First-principles data

half-Heusler LiInGe by r2SCAN+rVV10 => magnetic moment 0.00 μB per formula unit
V2CrIr9 (P4/mmm) by LDA => net moment 1.15 μB per formula unit
Bi2 Cl1 K1 O1 S2 (P4/nmm, No. 129) by r2SCAN+rVV10 => magnetic moment per formula unit 0.00 μB
Ba1 Nb3 Te3 (P6₃/m, No. 176) by r2SCAN+rVV10 => magnetic moment 0.00 μB/formula unit
Cu2 Ru1 S3 (C2/m, No. 12) by r2SCAN+rVV10 => total spin moment 0.00 μB per formula unit
Mo1 Se4 Te2 V2 (P6̄m2, No. 187) by mBEEF (remark: another spin order may be lower) => magnetic moment per formula unit 2.08 μB
GdBiF6 (Amm2) by r²SCAN => total magnetic moment 7.00 μB per formula unit
Ca1 Si2 Sr4 (C2/m, No. 12) by r²SCAN => magnetic moment 0.00 μB/formula unit
Cu1 Mn1 O3 S1 Sr2 (P4/nmm, No. 129) by r²SCAN (remark: the magnetic order is undecided) => net moment 4.01 μB/formula unit
Cl4 K4 Mn1 S1 (P3m1, No. 156) by r2SCAN+rVV10 => total spin moment 0.00 μB/formula unit
Na4Tl4Al6Si6O24BrF (P23) by r²SCAN => net moment 0.00 μB/formula unit
Al3 Ga1 La2 (P6̄m2, No. 187) by r²SCAN => magnetic moment per formula unit 0.00 μB